First-principles data

Formula & Symmetry & Theory & Electronic DOS at the Fermi energy [per eV per atom] \\
\hline
Al$_2$Ag$_4$Mg & R$\bar{3}$m & r2SCAN meta-GGA & 0.26 \\
AgNi$_2$Si$_4$ & R$\bar{3}$m & r2SCAN meta-GGA & 0.22 \\
Sc3Ge5 & Fdd2 & r2SCAN meta-GGA & 0.34 \\
Sc3Ru3BP2 & P-62m & r2SCAN meta-GGA & 0.19 \\
Sn$_2$CoLa$_6$ & Fm$\bar{3}$m & r2SCAN meta-GGA & 0.63 \\
Ni7In2GaAs2 & C2/m & r2SCAN meta-GGA & 0.37 \\
GaZnYLa & F$\bar{4}$3m & r2SCAN meta-GGA & 0.74 \\
NiCrSb$_2$ & P$\bar{3}$m1 & r2SCAN meta-GGA & 0.45 \\
La5Au4Ga & P4/mmm & r2SCAN meta-GGA & 0.67 \\
PuCrCsO$_6$ & Imma & r2SCAN+U & 0.074 \\
Ga$_2$Ni$_8$Si & C2/m & r2SCAN meta-GGA & 0.80 \\
CuPtPdMg$_3$Y$_3$ & P$\bar{6}$ & r2SCAN meta-GGA & 0.77 \\
GaNiSm & Pnma & r2SCAN meta-GGA & 0.59 \\
Sc4Ru2RhGa & R-3m & r2SCAN meta-GGA & 0.61 \\
BiGa$_2$Sr & P2$_1$/m & r2SCAN+rVV10 & 0.40 \\
Pd$_{12}$Mn$_3$V & P4/mmm & r2SCAN meta-GGA & 0.79 \\